First-principles data

## BaScS2F [P4/mmm], holes
r2SCAN + spin-orbit coupling results
absolute Seebeck coefficient S(T = 300 K) at doping level N = 1e+18 cm⁻³: 457 μV K⁻¹
absolute Seebeck coefficient S(T = 300 K) at doping level N = 1e+19 cm⁻³: 263 μV K⁻¹
absolute Seebeck coefficient S(T = 300 K) at doping level N = 1e+20 cm⁻³: 104 μV K⁻¹
absolute Seebeck coefficient S(T = 300 K) at doping level N = 1e+21 cm⁻³: 44 μV K⁻¹

## low-temperature germanium disulphide [Fdd2], valence-band holes
r2SCAN + spin-orbit coupling results
remark: The holes are so heavy that they may hop rather than move in bands, which the calculation assumes
peak τ-scaled power factor σS²/τ at room temperature: 8.3 ×10¹⁰ W/(m K² s)
peak τ-scaled power factor σS²/τ at 600 K: 11 ×10¹⁰ W/(m K² s)
peak τ-scaled power factor σS²/τ at 900 K: 12 ×10¹⁰ W/(m K² s)